compound  symmetry  case  functional  remark  result
CaINSr  P-3m1  -  PBEsol  -  mean atomic volume 24.0 Å³ per atom
Pd2Ti  I4/mmm  Ga dopant on a Pd site (Ga_Pd), 1-in-18 replacement  r2SCAN  -  ΔE_sub -0.69 eV
AgCoF5(110) surface  C2/c  terminated by a half layer of F over F and 2 Ag, from the bulk band edges  r2SCAN+U  -  E_vac − E_VBM 8.61 eV
(COS)(CO2)8  Cm  -  r2SCAN+D3  -  theoretical density 1.66 g/cm³; signed distance to the hull of all other phases (positive above) 27 meV atom⁻¹
Cr4MgS8  F-43m  -  r2SCAN  -  interband imaginary permittivity ε″ at 3 eV 8.4; interband imaginary permittivity ε″ at 5 eV 7.0
HgMg2Te5Zn2  R3m  -  HSE06  -  theoretical E_g (direct) 1.430 eV
Cu2In2S6Si  Cc  -  r2SCAN  -  Cu 3d orbital occupancy per atom 9.8; occupied Cu 3d band centre relative to the VBM -1.23 eV; In 5s orbital occupancy per atom 1.0; occupied In 5s band centre relative to the VBM -6.72 eV; In 5p orbital occupancy per atom 1.5; Si 3p orbital occupancy per atom 2.2
MoRu6Sc5  Immm  -  r2SCAN  -  unscreened free-electron (Drude) plasma energy 5.26 eV; minimum unscreened ħω_p over polarizations 4.98 eV; lowest-energy plasmon 11.23 eV; solar energy absorption of an opaque layer 43 %; VLT (10 nm film) 19 %; width of the photon-energy range with hyperbolic dispersion 0.00 eV
I6LiMn2  P-31m  -  r2SCAN+U+rVV10  -  enthalpy of formation -0.83 eV per atom
AuBaF6  P-1  -  r2SCAN  -  Au-site μ_spin magnitude (incl. SOC) 0.39 μ_B
Cu2HgSe2SnTe2  C2  electrons  r2SCAN + SOC  The undoped crystal's own electrons and holes change the coefficient by 10 μV/K or more up to 10¹⁹ per cm³ at 300 K, up to 10¹⁹ at 600 K and up to 10²⁰ at 900 K, and the second set's often at heavier doping and lower temperature too. Those values hang on the overlap, and on giving electrons and holes the same relaxation time. r2SCAN can close a real gap. HSE06 gives these bands a gap of 0.27 eV  (PF/τ)_max (300 K, abs(S) ≥ 100 μV/K) 3.2 ×10¹⁰ W/(m K² s); (PF/τ)_max (600 K, abs(S) ≥ 100 μV/K) 10 ×10¹⁰ W/(m K² s); (PF/τ)_max (900 K, abs(S) ≥ 100 μV/K) 19 ×10¹⁰ W/(m K² s)
CoNi3Pt3  -  (010) film, approximately 7 Å thick, indexed in the ordered unit cell, with Pd on the outermost Pt sites  HSEsol  -  electronic density of states near the Fermi level (within about 0.2 eV) 0.324 states/eV per atom; spin polarization near the Fermi level -14.71 %; largest local magnetic moment (spin contribution) 2.389 μ_B
orthorhombic Si2N2O(010)/hexagonal BeO(11-20) stack  -  -  r2SCAN+rVV10  -  ideal work of separation (W_sep) 2.70 J/m2; shortest nearest-neighbour distance across the interface 1.64 Å; potential step due to the interface dipole 1.08 eV
Ba2Bi2Ca  Cmc21  Li dopant on a Ca site (Li_Ca)  r2SCAN+rVV10 with HSE06 band edges  -  (0/-) level relative to the valence band maximum 0.06 eV; (0/-) level's depth below the conduction band minimum 1.31 eV
C19H20Ru  P-1  -  r2SCAN+rVV10  -  average partial charge on ruthenium by Bader partitioning 0.68 e; average partial charge on carbon by Bader partitioning -0.06 e; average partial charge on hydrogen by Bader partitioning 0.02 e
CoIrTi6  I4/mmm  -  r2SCAN  -  net magnetic moment μ 0.14 μB per atom
BiIn2Te4  P4/nnc  -  r2SCAN and r2SCAN+rVV10  -  ε_inf 10.5; ε_ion 9.21; real part of the refractive index 3.23; Δn 0.108; reflectance R (hν < E_g) 0.278; electronic part of the polarisability (α_el) 45.8 Å³ per formula unit
Br6CuZr  C2  neutral H in an interstitial position (H_i), 32-atom host supercell, chemical potentials taken from the elemental phases  BEEF-vdW  doubtful: it includes the strain energy of another functional's geometry  formation enthalpy 0.05 eV
InSe3Y  R3m  -  r2SCAN+rVV10  -  B_0 36 GPa
Al2As3Ga  Cc  vacancy on the As sublattice (V_As), 4a site at (0.37, 0.42, 0.12)  r2SCAN with HSE06 band edges  further charges may be stable  0–0 transition energy for hole capture starting from charge state -1 1.04 eV; relaxation energy E_rel (hole capture, initial charge -1) 0.48 eV; average phonon energy for hole capture in charge state -1 15 meV; S (Huang–Rhys, lower bound) for h⁺ capture at q = -1 31.1; classical barrier height E_b for nonradiative h⁺ capture at q = -1 0.17 eV; PL peak position for radiative hole capture by the -1 charge state 0.56 eV
LaSr4  R-3m  -  AM05  -  frequency of the lowest Γ-point optical mode (negative values denote imaginary frequencies) 67.74 1/cm
ordered Ga0.5Al1.5O3  R-3  absolute temperature 600 K  r2SCAN  -  lattice contribution to the thermal conductivity parallel to a 8.0 W/mK; b-direction phonon thermal conductivity k_ph 8.0 W/mK; c-axis phonon thermal conductivity k_ph 8.7 W/mK
MnPO4  C2/c  -  r2SCAN+U  -  phonon free energy at 50 K 93 meV atom⁻¹; phonon free energy at 100 K 92 meV atom⁻¹; phonon free energy at 200 K 86 meV atom⁻¹; phonon free energy at 298 K 74 meV atom⁻¹; phonon free energy at 600 K 6 meV atom⁻¹; phonon free energy at 1000 K -136 meV atom⁻¹
AsAuSnTe3  P21/m  -  r2SCAN+rVV10  -  Te 5p orbital occupancy per atom 4.2; occupied Te 5p band centre relative to the VBM -2.78 eV
Al2CoS4  Fd-3m  -  r2SCAN  -  Weiss temperature -178 K
monoclinic GeAs  C2/m  -  r2SCAN+rVV10  -  mean atomic volume 23.6 Å³ per atom
CsGaSb2  Cmme  -  r2SCAN+rVV10  -  theoretical minimum direct band gap 0.28 eV
ordered Sr0.5Ca0.5Cu  Amm2  -  r2SCAN  -  B_0 32 GPa
beta-lithium vanadyl arsenate  -  -  r2SCAN+U  -  V_zz(Li) -0.135 ×10²¹ V/m²; asymmetry parameter of the electric field gradient at Li 0.71; abs(C_Q) for Li 0.131 MHz; max. NQR freq. (Li) 0.070 MHz; V_zz(V) 7.38 ×10²¹ V/m²; asymmetry parameter of the electric field gradient at V 0.26
Cl6Na2PbSr  R3  -  r2SCAN  -  frequency of the lowest Γ-point optical mode (negative values denote imaginary frequencies) 62.54 1/cm; relative permittivity ε_r (electronic contribution, averaged over directions) 2.853; long-wavelength index of refraction (isotropic average) 1.689; double refraction (n_e − n_o) -0.013
NdAl3(BO3)4  C2/c  at 300 K  r2SCAN  -  median heat-carrier MFP 20 nm; thermal-conductivity-weighted median phonon group velocity 3.1 km s⁻¹; thermal-conductivity-weighted median phonon lifetime 7.2 ps
CsCuPuSe3  Cmcm  -  r2SCAN+rVV10  -  Pu-site μ_spin magnitude (incl. SOC) 4.05 μ_B